Calculated properties

formula & space group & case & method & result \\
\hline
BiMnVO₅ & P-1 & at a temperature of 300 K & r2SCAN+U & lattice component of thermal conductivity (κl) 3.3 W m-1 K-1; lattice thermal conductivity without isotope scattering 3.3 W m-1 K-1; polycrystalline lattice thermal conductivity (100 nm grain size) 2.3 W m-1 K-1; thermal diffusivity of the lattice 1.4 mm²/s; constant-volume heat capacity 2.28 MJ/(m³ K); heat-capacity-weighted mean anharmonic linewidth relative to frequency (%) 3.0 \\
Sr₂MgSbAs & Cmc2₁ & at a temperature of 300 K & r2SCAN+rVV10 & lattice thermal conductivity κL in the a direction 3.7 W m-1 K-1; κ_lat (b axis) 2.0 W m-1 K-1; κL along c 2.7 W m-1 K-1 \\